| compound | symmetry | system | functional | result |
|---|---|---|---|---|
| FeS | Cmme | at 600 K | r2SCAN+rVV10 | phonon frequency at which cumulative κ_lat reaches 50% of the total 61 cm^-1; phonon frequency at which cumulative κ_lat reaches 90% of the total 134 cm^-1 |
| TiCoRuAl | F-43m | at 300 K | r2SCAN meta-GGA | phonon frequency at which cumulative κ_lat reaches 50% of the total 139 cm^-1; phonon frequency at which cumulative κ_lat reaches 90% of the total 255 cm^-1 |
| MnSnSe4 | P2/m | at 600 K | r2SCAN+rVV10 | phonon frequency at which cumulative κ_lat reaches 50% of the total 48 cm^-1; phonon frequency at which cumulative κ_lat reaches 90% of the total 96 cm^-1 |
| δ-tantalum oxide nitride | - | T/K = 300 | r2SCAN meta-GGA | phonon frequency at which cumulative κ_lat reaches 50% of the total 59 cm^-1; phonon frequency at which cumulative κ_lat reaches 90% of the total 211 cm^-1 |
| germanium(II) sulfide (GeS) | P63mc, No. 186 | T/K = 600 | r2SCAN+rVV10 | phonon frequency at which cumulative κ_lat reaches 50% of the total 63 cm^-1; phonon frequency at which cumulative κ_lat reaches 90% of the total 113 cm^-1 |
| Ca2GaO6Sb | P21/c, No. 14 | T/K = 600 | r2SCAN meta-GGA | phonon frequency at which cumulative κ_lat reaches 50% of the total 87 cm^-1; phonon frequency at which cumulative κ_lat reaches 90% of the total 312 cm^-1 |
| SrNi2V2O8 (strontium nickel vanadium oxide) | I41cd, No. 110 | T/K = 300 | r2SCAN+U | phonon frequency at which cumulative κ_lat reaches 50% of the total 51 cm^-1; phonon frequency at which cumulative κ_lat reaches 90% of the total 199 cm^-1 |
| BeP2 | P41212 | at 300 K | r2SCAN meta-GGA | phonon frequency at which cumulative κ_lat reaches 50% of the total 92 cm^-1; phonon frequency at which cumulative κ_lat reaches 90% of the total 164 cm^-1 |
| Ba3Al2P4 | Pnma | at 300 K | r2SCAN+rVV10 | phonon frequency at which cumulative κ_lat reaches 50% of the total 34 cm^-1; phonon frequency at which cumulative κ_lat reaches 90% of the total 121 cm^-1 |
| Li3Al(BO3)2 | P-1 | at 300 K | r2SCAN meta-GGA | phonon frequency at which cumulative κ_lat reaches 50% of the total 75 cm^-1; phonon frequency at which cumulative κ_lat reaches 90% of the total 227 cm^-1 |
| Ti3O3N2 | Cm | at 300 K | r2SCAN meta-GGA | phonon frequency at which cumulative κ_lat reaches 50% of the total 77 cm^-1; phonon frequency at which cumulative κ_lat reaches 90% of the total 226 cm^-1 |
| La3Au3Sb4 (lanthanum gold antimonide) | I-43d, No. 220 | T/K = 600 | r2SCAN+rVV10 | phonon frequency at which cumulative κ_lat reaches 90% of the total 56 cm^-1 |
| Al2MnS2Se2 | C2, No. 5 | T/K = 300 | r2SCAN meta-GGA | phonon frequency at which cumulative κ_lat reaches 50% of the total 40 cm^-1; phonon frequency at which cumulative κ_lat reaches 90% of the total 95 cm^-1 |
| vanadyl molybdate (VMoO5) | P4/n, No. 85 | T/K = 300 | r2SCAN+U+rVV10 | phonon frequency at which cumulative κ_lat reaches 50% of the total 62 cm^-1; phonon frequency at which cumulative κ_lat reaches 90% of the total 241 cm^-1 |
| brownmillerite-type Ca2FeGaO5 | - | T/K = 600 | r2SCAN+U | phonon frequency at which cumulative κ_lat reaches 50% of the total 64 cm^-1; phonon frequency at which cumulative κ_lat reaches 90% of the total 338 cm^-1 |
| ordered Na0.5Li0.5AlTe2 | I-4, No. 82 | T/K = 300 | r2SCAN+rVV10 | phonon frequency at which cumulative κ_lat reaches 50% of the total 25 cm^-1; phonon frequency at which cumulative κ_lat reaches 90% of the total 82 cm^-1 |